Calculated properties

formula; space group; theory; result
Be3(PO4)2·2H2O; C2/c; DFT (r2SCAN); "average partial charge on beryllium by Bader partitioning 1.77 e; average partial charge on hydrogen by Bader partitioning 0.65 e; average partial charge on phosphorus by Bader partitioning 3.91 e; average partial charge on oxygen by Bader partitioning -1.57 e"
Ni2CoP2O8; P2_1; r2SCAN+U; "average partial charge on nickel by Bader partitioning 1.40 e; average partial charge on cobalt by Bader partitioning 1.48 e; average partial charge on phosphorus by Bader partitioning 3.85 e; average partial charge on oxygen by Bader partitioning -1.50 e"
Cr2AsSe; P-6m2; DFT (r2SCAN); "average partial charge on chromium by Bader partitioning 1.06 e; average partial charge on arsenic by Bader partitioning -1.07 e; average partial charge on selenium by Bader partitioning -1.06 e"
Al2PdRu; P4/mmm; DFT (r2SCAN); "average partial charge on ruthenium by Bader partitioning -2.47 e; average partial charge on palladium by Bader partitioning -1.53 e; average partial charge on aluminum by Bader partitioning 2.00 e"
Ti3ZrSe6; R-3; DFT (r2SCAN); "average partial charge on zirconium by Bader partitioning 1.85 e; average partial charge on titanium by Bader partitioning 1.57 e; average partial charge on selenium by Bader partitioning -1.09 e"
SnGaTi4; C2/m; DFT (r2SCAN); "average partial charge on titanium by Bader partitioning 0.62 e; average partial charge on gallium by Bader partitioning -1.19 e; average partial charge on tin by Bader partitioning -1.30 e"
Na5CuO2(OH)2; Pnma; DFT (r2SCAN); "average partial charge on sodium by Bader partitioning 0.85 e; average partial charge on copper by Bader partitioning 0.34 e; average partial charge on oxygen by Bader partitioning -1.40 e; average partial charge on hydrogen by Bader partitioning 0.49 e"
Pt6CrMo; P4/mmm; DFT (r2SCAN); "average partial charge on molybdenum by Bader partitioning 1.29 e; average partial charge on chromium by Bader partitioning 1.12 e; average partial charge on platinum by Bader partitioning -0.40 e"
PaKRbBr6; P-31c; r2SCAN+rVV10; "average partial charge on rubidium by Bader partitioning 0.87 e; average partial charge on potassium by Bader partitioning 0.85 e; average partial charge on protactinium by Bader partitioning 2.34 e; average partial charge on bromine by Bader partitioning -0.68 e"
La4SiSe2S; P2/m; r2SCAN+rVV10; "average partial charge on lanthanum by Bader partitioning 1.58 e; average partial charge on silicon by Bader partitioning -1.93 e; average partial charge on selenium by Bader partitioning -1.43 e; average partial charge on sulfur by Bader partitioning -1.52 e"
LiGaMo2O8; P-1; DFT (r2SCAN); "average partial charge on lithium by Bader partitioning 0.92 e; average partial charge on gallium by Bader partitioning 2.09 e; average partial charge on molybdenum by Bader partitioning 2.77 e; average partial charge on oxygen by Bader partitioning -1.07 e"
Mg4TiIn5; P4/mmm; DFT (r2SCAN); "average partial charge on magnesium by Bader partitioning 1.43 e; average partial charge on titanium by Bader partitioning 0.87 e; average partial charge on indium by Bader partitioning -1.31 e"
Au3Zn2Ga2; C2/m; DFT (r2SCAN); "average partial charge on gold by Bader partitioning -0.77 e; average partial charge on zinc by Bader partitioning 0.53 e; average partial charge on gallium by Bader partitioning 0.63 e"
Pt14IrRh; Amm2; DFT (r2SCAN); "average partial charge on rhodium by Bader partitioning 0.29 e; average partial charge on iridium by Bader partitioning 0.12 e; average partial charge on platinum by Bader partitioning -0.03 e"
Mn2Pd5Si; Pbam; DFT (r2SCAN); "average partial charge on manganese by Bader partitioning 0.95 e; average partial charge on palladium by Bader partitioning -0.51 e; average partial charge on silicon by Bader partitioning 0.66 e"
Nb2Te2S; P2_1/m; DFT (r2SCAN); "average partial charge on niobium by Bader partitioning 1.21 e; average partial charge on tellurium by Bader partitioning -0.71 e; average partial charge on sulfur by Bader partitioning -0.99 e"